First-principles data

Crystal & Functional & Remark & Result \\
\hline
NiB(010)/MgO(100) & r²SCAN+rVV10 & this method failed a lab check: work of separation & work of separation 1.45 J/m² \\
WC(10-10)/Ca$_{3}$PN(100), lattice match 2 & r²SCAN+rVV10 & this method failed a lab check: work of separation & work of separation 1.94 J/m² \\
ScPtSb(110)/ScNiSb(110) & r²SCAN+rVV10 & - & work of separation 3.27 J/m²; shortest distance across 2.61 Å; interface dipole 0.32 eV \\
Fm-3m Co2MnSi(110) on F-43m ZnSe(110) & r²SCAN+rVV10 & this method failed a lab check: work of separation & work of separation 1.64 J/m² \\
InN(10-10)/RbLuO$_{2}$(0001) & r²SCAN+rVV10 & - & work of separation 0.63 J/m²; shortest distance across 3.13 Å; interface dipole 3.17 eV \\
Cu(111) on CaWO4(112) (scheelite structure) & r²SCAN+rVV10 & this method failed a lab check: a work of adhesion's change between two substrates & work of separation 0.730 J/m²; work of adhesion (at most twice the metal's surface energy) 0.729 J/m²; contact angle 127 degrees \\
PbS(100)/AlInAs$_{2}$(001) [zincblende (100)] & r²SCAN+rVV10 & - & work of separation 0.776 J/m²; shortest distance across 2.78 Å; interface dipole -0.482 eV \\
F-43m CuBr(110) on Pnma SrGd2O4(001) & r²SCAN+rVV10 & - & work of separation 0.827 J/m²; shortest distance across 1.84 Å; interface dipole 1.29 eV \\
cubic GaN(110)/GaBO$_{3}$(10-11) & r²SCAN+rVV10 & - & work of separation 1.71 J/m²; shortest distance across 1.56 Å; interface dipole -0.38 eV \\
BaMg$_{2}$P$_{2}$(0001)/SiSe$_{2}$(100), lattice match 2 & r²SCAN+rVV10 & - & work of separation 0.219 J/m²; shortest distance across 2.79 Å; interface dipole 0.169 eV \\
SnS$_{2}$(0001)/BaAgSb(0001) & r²SCAN+rVV10 & - & work of separation 0.757 J/m²; shortest distance across 3.09 Å; interface dipole 3.73 eV \\
InAs(100)/MoO$_{3}$(100) & r²SCAN+rVV10 & - & work of separation 0.323 J/m²; shortest distance across 2.39 Å; interface dipole -1.85 eV \\
Ag(100)/As$_{2}$S$_{3}$(010) & r²SCAN+rVV10 & this method failed a lab check: work of separation & work of separation 0.720 J/m² \\
Nb(110)/PtIn$_{2}$(111) & r²SCAN+rVV10 & - & work of separation 2.59 J/m²; shortest distance across 2.71 Å; contact potential 0.408 eV \\
V$_{3}$Si(110)/hexagonal CdS(11-20) & r²SCAN+rVV10 & this method failed a lab check: work of separation & work of separation 2.58 J/m² \\
I4/mmm In(101) on Pm-3m HoHg(111), fit 4 & r²SCAN+rVV10 & - & work of separation 2.00 J/m²; shortest distance across 3.15 Å; contact potential 1.25 eV \\
Ta$_{2}$O$_{5}$(100)/RbAgO(101) & r²SCAN+rVV10 & - & work of separation 0.850 J/m²; shortest distance across 1.93 Å; interface dipole 2.91 eV \\
bilayer AgC$_{2}$S$_{2}$O$_{6}$F$_{6}$ & r²SCAN+rVV10 & - & work of separation 0.160 J/m²; shear stiffness 9.98 GPa/nm; gap between the layers' outermost nuclei 2.24 Å \\
K(110)/YF$_{3}$(010) & r²SCAN+rVV10 & this method failed a lab check: work of separation & work of separation 0.24 J/m² \\
P-31m CdAs2O6(10-11) on P42/mnm SnO2(100), fit 2 & r²SCAN+rVV10 & - & work of separation 1.24 J/m²; shortest distance across 1.82 Å; interface dipole 0.172 eV \\
TiC(100)/Ti(10-10) & r²SCAN+rVV10 & - & work of separation 3.95 J/m²; shortest distance across 2.09 Å; contact potential 0.56 eV \\
cubic GaN(110)/tetragonal BaTiO$_{3}$(110) & r²SCAN+rVV10 & - & work of separation 1.31 J/m²; shortest distance across 1.91 Å; interface dipole 1.42 eV \\
AgGaSe$_{2}$(101)/AgAlSe$_{2}$(101) & r²SCAN+rVV10 & - & work of separation 1.08 J/m²; shortest distance across 2.39 Å; interface dipole -0.311 eV \\
Mg(10-10) (P6_3/mmc) deposited on Cu2ZnGeS4(001) (I-42m) & r²SCAN+rVV10 & this method failed a lab check: work of separation & work of separation 1.15 J/m² \\